| Crystal | Symmetry | Case | Theory | PBEsol phonon thermal conductivity in the c direction at 300 K from the Boltzmann transport equation [W/m-K] |
|---|---|---|---|---|
| Sr2GeO4 (strontium orthogermanate) | No. 14 | temperature: 300 | DFT-PBEsol | 1.63 |